Calculated properties

GeS2 in Fdd2, -0.8% uniaxial strain along [010] by DFT (r2SCAN) → theoretical energy gap 2.79 eV [measured: unstrained GeS2 (amorphous): optical gap = 3.07 eV (298 K, Tauc gap)]
mercury chromium tantalum sulfide (Hg₂CrTa₂S₆) in C2/m, No. 12 by hybrid DFT (HSE06) → theoretical energy gap 0.00 eV
GaAlNSb in P3m1, No. 156 by HSE03 → theoretical energy gap 0.00 eV
LaFeIrSi2 in I-4m2, (100) surface, 12.2 Å film by BLYP (remark: doubtful) → theoretical energy gap 0.00 eV
iron cobalt silicide (FeCoSi) in Pnma, No. 62, (010) in-plane biaxial strain of -1.2% by N12 → theoretical energy gap 0.00 eV
Ba₄Mg₄As₃PO₂ in Amm2, No. 38 by M06-SX → theoretical energy gap 0.96 eV
Ba₄TeSeAt₂ in P2/m, No. 10 by r²SCAN+rVV10 → theoretical energy gap 0.00 eV
ordered inverse spinel Mg₂MnO₄ by hybrid DFT (HSE06) → theoretical energy gap 4.26 eV
Na2AsS3 in P21/c by hybrid DFT (HSE06) → theoretical energy gap 2.93 eV
Ba₄OF₆ in P4₂/nmc, No. 137 by hybrid DFT (HSE06) → theoretical energy gap 5.03 eV
intermetallic Pd₂Cu₃In₃ in P6̄2m, No. 189 by MGGAC → theoretical energy gap 0.00 eV
Li₂CaSiTe₄ in I4̄2m, No. 121 by hybrid DFT (HSE06) → theoretical energy gap 1.12 eV
intermetallic Ta₃Co₇RuAl in P3m1, No. 156 by hybrid DFT (HSE06) → theoretical energy gap 0.00 eV
Bi2Cu2O2TeS in P4mm by GW (G0W0@HSE06) → theoretical energy gap 0.73 eV
HgCdTe (Hg fraction 0.629) in F4̄3m, No. 216, random-alloy phase by hybrid DFT (HSE06) → theoretical energy gap 0.50 eV
rubidium lithium thallium selenide (RbLiTlSe₂) in C2/m, No. 12 by r²SCAN+rVV10 → theoretical energy gap 0.00 eV
cesium palladium selenide (Cs₂Pd₃Se₄) in Fmmm, No. 69, cell parameters taken from Cs₂Ni₃Se₄ by r²SCAN50 → theoretical energy gap 3.80 eV
GeSi5 in P2/c, (001) surface, 12.3 Å film, hydrogen-capped by HISS → theoretical energy gap 2.04 eV
calcite-type gallium borate by hybrid DFT (HSE06) → theoretical energy gap 6.26 eV
Mg₂HgZnSe₃S in Cm, No. 8, pressure: 1.5 GPa by mBEEF → theoretical energy gap 1.93 eV
MnSiS₄ in C2/m, No. 12 by hybrid DFT (HSE06) → theoretical energy gap 1.01 eV
K3Cr2P3S12 in P21/c by AM05 (remark: it relaxed far from the starting structure) → theoretical energy gap 1.47 eV
Ba2LaCu2CoO7 in Pmmm by hybrid DFT (HSE06) → theoretical energy gap 1.45 eV
thallium dysprosium oxide (TlDyO₂) in R3̄m, No. 166 by hybrid DFT (HSE06) (remark: 4f levels left out) → theoretical energy gap 2.24 eV
bismuth platinum oxide (Bi₃PtO₇) in C222₁, No. 20 by hybrid DFT (HSE06) → theoretical energy gap 0.00 eV
Cs2NaCoH6 in P-3m1 by hybrid DFT (HSE06) → theoretical energy gap 4.21 eV
tetragonal perovskite potassium niobium oxide, (110) in-plane biaxial strain of -1% by hybrid DFT (HSE06) → theoretical energy gap 2.96 eV
Co2ZrGe2 in Fmmm by hybrid DFT (HSE06) → theoretical energy gap 0.00 eV
SrSnSe2 in Cm by hybrid DFT (HSE06) → theoretical energy gap 0.70 eV
GeAsS₃Cl in C2/m, No. 12 by HSE06+D3 → theoretical energy gap 2.90 eV
Cs2Pb2Te3 in C2/c by hybrid DFT (HSE06) → theoretical energy gap 1.16 eV
intermetallic Pt₅Au₄ in I4/mmm, No. 139 by DFT (r2SCAN) → theoretical energy gap 0.00 eV